Calculated properties

Task: estimate the DFT (r2SCAN) result for the (102) surface of In2VO5 [Pnma].
Answer: work function 4.5 eV

Task: estimate the DFT (r2SCAN) result for Li₃FeN₂ [Ibam] (at 600 K).
Answer: cutoff frequency for 50% of the phonon heat transport 144 1/cm and cutoff frequency for 90% of the phonon heat transport 365 1/cm

Task: estimate the DFT (r2SCAN) result for NaSrAsO₄ [Pnma].
Answer: electron occupation of the 4s subshell per arsenic atom 0.5, occupied As 4s band center relative to the valence band maximum -7.27 eV, electron occupation of the 4p subshell per arsenic atom 1.2, occupied As 4p band center relative to the valence band maximum -3.80 eV, electron occupation of the 2p subshell per oxygen atom 5.1 and occupied O 2p band center relative to the valence band maximum -1.53 eV

Q: What does SevenNet-l3i5 (machine-learned potential) give for BaSrAl₄O₈ [P-31m] (remark: without LO-TO splitting)?
A: The highest phonon wavenumber at q = 0 (without LO–TO splitting) is 904 1/cm.

Task: estimate the r2SCAN+U result for MnCrTiO₆ [P4₂nm].
Answer: electron occupation of the 2p subshell per oxygen atom 4.9 and occupied O 2p band center relative to the valence band maximum -3.41 eV

Q: What does r2SCAN with HSE06 band edges give for Ta-site Ti (TiTa) in NaBa₃TaO₆ [R-3c]?
A: The photoluminescence linewidth at room temperature for recombination of a conduction-band electron with the defect in charge state 0 is 0.62 eV.

Q: What does DFT (PBEsol) give for YAl2GaN4 [Pmm2]?
A: The shear sound speed (polycrystalline) is 3.680 km/s and the θ_D^el is 532.9 K.

Task: estimate the r2SCAN+rVV10 result for Cs2Pd3S4 [Fmmm] (at 600 K).
Answer: lattice thermal conductivity (κ_l) along [100] 2.0 W/(m K), lattice contribution to the b-axis thermal conductivity 2.0 W/(m K) and lattice thermal conductivity κ_l in the c direction 0.35 W/(m K)